Calculated properties

monoclinic SrBi₂O₄ (100)/TiO₂ (110) (P4₂/mnm) interface by r2SCAN+rVV10 -> work of separation 0.639 J/m², shortest distance across 1.75 Å, interface dipole -2.16 eV
cubic ScPd₃ (100)/orthorhombic CuSbS₂ (001) interface by r2SCAN+rVV10 (remark: this method failed a lab check: work of separation) -> work of separation 1.72 J/m²
monoclinic InGa₃N₄ (010) [wurtzite (11-20)]/rhombohedral SrCN₂ (011̄2) interface by r2SCAN+rVV10 -> work of separation 0.97 J/m², shortest distance across 2.09 Å, interface dipole 1.87 eV
orthorhombic BaZnOS (011)/rhombohedral InSe (0001) interface by r2SCAN+rVV10 -> work of separation 0.33 J/m², shortest distance across 3.47 Å, interface dipole -0.18 eV
orthorhombic InS (100)/tetragonal InGaSb₂ (100) [zincblende (110)] interface by r2SCAN+rVV10 -> work of separation 0.508 J/m², shortest distance across 2.45 Å, interface dipole 1.21 eV
tetragonal TiAl₃ (001)/cubic TiC (100) interface, fit 2 by r2SCAN+rVV10 -> work of separation 2.98 J/m², shortest distance across 2.06 Å, contact potential -0.396 eV
CuZn(110) on Ga-ended Ti2GaC(0001) (211 MAX structure) by r2SCAN+rVV10 -> work of separation 2.65 J/m², work of adhesion (at most twice the metal's surface energy) 2.65 J/m², contact angle 50.3 degrees, spacing 2.07 Å
tetragonal WSi₂ (001)/rhombohedral LiPb (101̄1) interface by r2SCAN+rVV10 -> work of separation 1.64 J/m², shortest distance across 2.70 Å, contact potential 0.561 eV
C49 ZrSi₂ (001)/zircon-type HfSiO₄ (110) interface by r2SCAN+rVV10 (remark: this method failed a lab check: work of separation) -> work of separation 0.924 J/m²
Fm-3m CeO2(110) on Cc Cu2SiSe3(010) by r2SCAN+rVV10 -> work of separation 1.69 J/m², shortest distance across 1.62 Å, interface dipole -1.64 eV
fcc Al (111)/trigonal BaMg₂Sb₂ (0001) interface by r2SCAN+rVV10 (remark: this method failed a lab check: work of separation) -> work of separation 0.878 J/m²
bilayer TaSe2I2 by r2SCAN+rVV10 (remark: this method failed a lab check: work of separation) -> work of separation 0.221 J/m²
monoclinic HfTe₃ (001)/cubic CaTe (100) interface by r2SCAN+rVV10 (remark: this method failed a lab check: work of separation) -> work of separation 0.31 J/m²
hexagonal BaAgSb (0001)/rhombohedral Bi₂Se₃ (0001) interface by r2SCAN+rVV10 -> work of separation 0.61 J/m², shortest distance across 3.14 Å
cubic GaAs (110)/hexagonal SrCuAs (101̄0) interface by r2SCAN+rVV10 -> work of separation 0.649 J/m², shortest distance across 2.28 Å, interface dipole 0.662 eV
MAX-phase Ti₂AlN (0001)/tetragonal TaP (101) interface, fit 4 by r2SCAN+rVV10 -> work of separation 4.92 J/m², shortest distance across 2.35 Å, contact potential 0.183 eV
fcc Ni (110)/cubic Ca₃BiN (110) interface by r2SCAN+rVV10 (remark: this method failed a lab check: work of separation) -> work of separation 1.49 J/m²
hexagonal InGaO₃ (0001)/trigonal Ho₂O₂Se (0001) interface by r2SCAN+rVV10 -> work of separation 1.43 J/m², shortest distance across 1.92 Å, interface dipole 0.73 eV
rhombohedral TlErS₂ (0001)/trigonal BaMg₂As₂ (0001) interface by r2SCAN+rVV10 -> work of separation 0.285 J/m², shortest distance across 2.90 Å, interface dipole -0.144 eV
scheelite CaWO₄ (001)/trigonal BaMg₂P₂ (0001) interface by r2SCAN+rVV10 -> work of separation 0.997 J/m², shortest distance across 1.97 Å, interface dipole 0.193 eV
Pb (111) in contact with BeO (101̄0) by r2SCAN+rVV10 (remark: this method failed a lab check: a work of adhesion's change between two substrates) -> work of separation 0.39 J/m², work of adhesion (at most twice the metal's surface energy) 0.39 J/m²
rhombohedral Ti₅Al₂C₃ (0001)/bcc Nb (111) interface by r2SCAN+rVV10 -> work of separation 3.73 J/m², shortest distance across 2.66 Å, contact potential 0.901 eV
fluorite CaF₂ (110)/cubic CdTe (110) interface by r2SCAN+rVV10 -> work of separation 0.26 J/m², shortest distance across 2.26 Å, interface dipole -1.23 eV
P63/mmc InSe(0001) on Pnma BaH2(001) by r2SCAN+rVV10 -> work of separation 0.369 J/m², shortest distance across 3.26 Å, interface dipole 0.645 eV
tetragonal BiOCl (001)/Ruddlesden-Popper Ca₃Ti₂O₇ (100) interface by r2SCAN+rVV10 -> work of separation 0.51 J/m², shortest distance across 2.86 Å, interface dipole 0.14 eV
Pnma BiF3(101) on Fd-3m Ge(111) by r2SCAN+rVV10 -> work of separation 0.839 J/m², shortest distance across 1.90 Å, interface dipole -0.303 eV
cubic Ag₃PO₄ (110)/orthorhombic Zn₂SnO₄ (010) [spinel (110)] interface by r2SCAN+rVV10 -> work of separation 1.63 J/m², shortest distance across 2.10 Å, interface dipole -0.22 eV
Fd-3m Ge(100) on R-3m LaCuO2(01-12) by r2SCAN+rVV10 -> work of separation 0.983 J/m², shortest distance across 1.90 Å, interface dipole 1.83 eV
half-Heusler VFeSb (110)/orthorhombic MoO₃ (100) interface by r2SCAN+rVV10 -> work of separation 1.80 J/m², shortest distance across 1.83 Å, interface dipole -2.37 eV
orthorhombic PbZrO₃ (001)/cubic NaBr (100) interface by r2SCAN+rVV10 -> work of separation 0.929 J/m², shortest distance across 2.49 Å, interface dipole -1.03 eV
cubic LaSe (100)/hexagonal GaN (101̄0) interface by r2SCAN+rVV10 (remark: this method failed a lab check: work of separation) -> work of separation 1.49 J/m²
hexagonal Si₃N₄ (101̄0)/hexagonal BN (0001) interface by r2SCAN+rVV10 -> work of separation 0.580 J/m², shortest distance across 1.99 Å, interface dipole 1.73 eV